When orthorhombic Ba₂Au₅Zn₅ in Pmmm is calculated with r²SCAN, the interband contribution to ε2 at 3 eV is 5.2 and the interband contribution to ε2 at 5 eV is 5.5. We ran HSE06 + spin-orbit coupling on a GaSb/In₀.₉₃₇₅Al₀.₀₆₂₅As₀.₇₅Sb₀.₂₅ heterostructure, (001) orientation, at the in-plane lattice constant of GaSb and found that its conduction band lineup (In₀.₉₃₇₅Al₀.₀₆₂₅As₀.₇₅Sb₀.₂₅ measured from GaSb) is -0.761 eV, its valence band lineup (GaSb measured from In₀.₉₃₇₅Al₀.₀₆₂₅As₀.₇₅Sb₀.₂₅) is 0.347 eV, its calculated Eg(GaSb) is 0.589 eV and its calculated Eg(In₀.₉₃₇₅Al₀.₀₆₂₅As₀.₇₅Sb₀.₂₅) is 0.175 eV. We ran r²SCAN on Cs2NaTaTe3Se in Cm and found that its average distance between each Se atom and its closest neighbour is 2.383 Å and its average distance between each Te atom and its closest neighbour is 2.633 Å. We ran PET-MAD-S 1.6+D3(BJ) (machine-learned potential) on rhombohedral La₂SeF₂Cl₂ in R-3m and found that its elastic stiffness coefficient c44 is 19.07 GPa and its VRH Poisson's ratio is 0.275. We ran optB88-vdW on tetragonal Au₂ZnGa₃ in P-4m2 and found that its DOS near EF (about ±0.4 eV) is 0.322 states/eV per atom. We ran r²SCAN on Hf5ZnSb3 in P63/mcm and found that its size of the Sb NMR quadrupolar coupling CQ is 51.2 MHz and its highest Sb NQR frequency is 14.6 MHz. We ran HSE06 on a neutral Ge interstitial in Ba2Ag4SnGe3 in P-4m2 (30-atom cell, from the pure elements) (remark: doubtful: it includes the strain energy of another functional's geometry) and found that its formation energy is 1.25 eV. When LiCo3O6 in C2/m is calculated with r²SCAN, the crystal density is 4.77 g/cm^3, the formation energy with respect to competing phases is 51 meV atom⁻¹ and the cohesive energy is 4.63 eV atom⁻¹. We ran MACE-MPA-0 (machine-learned potential) on CaPb2SnTe4 in P4/mmm and found that its mean atomic volume is 34.3 Å^3/atom. When rhombohedral PdTi₃S₆ in R-3 is calculated with r²SCAN, the interband contribution to ε2 at 3 eV is 11 and the interband contribution to ε2 at 5 eV is 7.9. When rhombohedral Pb₂Cd₂SnSe₅ in R3m (ordering with R3m symmetry, 12% of pairs unlike) is calculated with PBEsol (remark: doubtful: the gap is so narrow that the bands may be inverted), the electron effective mass is 0.18 m_e. We ran rVV10 on monoclinic C₃H₃BrN₂O₃ in P2₁/m (biaxial ε∥ = -1%, (001) plane) and found that its calculated E_gap is 2.82 eV.